First-principles data

Task: estimate the PET-MAD-S 1.6 (machine-learned potential) result for RbNaCaH₄ (I4mm, no. 107).
Answer: cell volume 265.6 Å³ and number of atoms in the cell 14

Q: What does GGA-PBE give for Cd₂SeTe (R3m, no. 160)?
A: The cell volume (hexagonal axes) is 790.9 Å³ and the number of formula units Z is 6.

Task: estimate the HSEsol result for chromium aluminum carbide MAX phase.
Answer: cell volume 89.28 Å³, number of atoms in the cell 8 and volume per atom 11.16 Å³

Task: estimate the r²SCAN result for CdSc₃Ag₂ (P4/mmm, no. 123).
Answer: cell volume (6 atoms) 123.4 Å³

Task: estimate the HSE result for Mg2TaPd3 (P4/mmm).
Answer: cell volume 94.55 Å³ and number of atoms in the cell 6

Task: estimate the GGA-PBEsol result for discandium carbide (P3̄m1, no. 164).
Answer: cell volume 52.65 Å³, number of atoms in the cell 3 and volume per atom 17.55 Å³

Task: estimate the MEAM (force field) result for manganese (P6₃/mmc, no. 194).
Answer: cell volume (4 atoms) 50.00 Å³ and volume per atom 12.50 Å³

Q: What does optB88-vdW give for SrAuBi (P63/mmc)?
A: The cell volume (Z = 2) is 182.0 Å³.

Task: estimate the r2SCAN+U result for Ba₄Fe₂WMoO₁₂ (C2, no. 5).
Answer: cell volume 542.0 Å³ and number of atoms in the cell 40

Q: What does r²SCAN give for YCrSe₃ (Pnma, no. 62)?
A: The cell volume (Z = 4) is 431.0 Å³ and the volume per atom is 21.55 Å³.

Task: estimate the PBE+D3(BJ) result for pyrite-type ruthenium diselenide.
Answer: cell volume (12 atoms) 209.5 Å³ and volume per atom 17.45 Å³

Task: estimate the r²SCAN result for Au₄GaSn (C2/m, no. 12).
Answer: cell volume 227.3 Å³ and number of formula units Z 2